triclinic Rb2CuCo3F12 (P-1) | r2SCAN+U | F 2p electron count per atom (filled states): 5.7 | centre of gravity of the occupied F 2p states with respect to the top of the valence band: -4.14 eV